We ran PBEsol on Fe<sub>2</sub>AlSi [#123] (remark: without LO-TO splitting) and found that its highest optical phonon frequency at Γ is 383 cm⁻¹.

We ran PBEsol on MgSc<sub>2</sub>ZrN<sub>4</sub> [#121] and found that its calculated bandgap energy is 2.32 eV.

We ran r²SCAN on Ba3(BO3)P [P63/mmc] and found that its m<sub>e</sub>* (∥ ab) is 1.6 m0 and its electron effective mass along [001] is 0.60 m0.

We ran HSE06 on a Co substitutional on Ge in Y<sub>2</sub>GeO<sub>5</sub> [#15] (sublattice concentration 1/4) (remark: doubtful) and found that its calculated maximum bandgap in the neighbourhood of the Fermi energy is 3.061 eV.

We ran r²SCAN+rVV10 with HSE06 band edges on monolayer WSi2N4 on NiSi2(110) (remark: this method failed a lab check: a barrier's change between two contacts, against spectra) and found that its n-type Schottky barrier is 1.561 eV and its p-type Schottky barrier is 1.134 eV.

When SrNbV2O8 [P-3m1] is calculated with r²SCAN+U, the volume-normalised absorption cross-section of a small spherical particle in water over 400–700 nm is 1.5 μm²/μm³ and the volume-normalised absorption cross-section of a small spherical particle in water over 700–1350 nm is 11 μm²/μm³.

When In<sub>2</sub>Te<sub>3</sub>Se<sub>2</sub> [#12] is calculated with r²SCAN+rVV10, the cell volume per atom is 31.9 Å³/atom.

We ran r²SCAN on BaZnOS [#63] and found that its electron Fröhlich coupling constant is 1.92, its polaronic binding energy of a conduction electron is 77 meV, its electron-polaron mass m<sub>pol</sub> is 0.65 m0, its hole Fröhlich coupling constant is 2.62, its polaron binding energy E<sub>p</sub> (holes) is 106 meV and its polaron-renormalized hole effective mass is 1.6 m0.

When SrAu2Zn2In [P-3m1] is calculated with r²SCAN, the bulk modulus B<sub>0</sub> is 69 GPa.

We ran PBEsol on SnAu [#191] ((2+2) SL) and found that its DOS near E<sub>F</sub> (about ±0.4 eV) is 0.479 states/eV per atom.

We ran r²SCAN on Au<sub>2</sub>NbGa [#123] and found that its Au 5d partial density of states at the Fermi level per eV per Au atom is 0.12, its Nb 4d partial density of states at the Fermi level per eV per Nb atom is 0.97, its Ga 4s partial density of states at the Fermi level per eV per Ga atom is 0.14 and its Ga 4p partial density of states at the Fermi level per eV per Ga atom is 0.30.

We ran r²SCAN on Ca2PdF6 [Cmce] and found that its mean Bader atomic volume of calcium is 11.4 Å^3, its mean Bader atomic volume of palladium is 16.5 Å^3 and its mean Bader atomic volume of fluorine is 13.6 Å^3.